At the HSEsol level, cubic As6Be4Ge5Te (F-43m) shows a net magnetization of 0.0 μB per atom.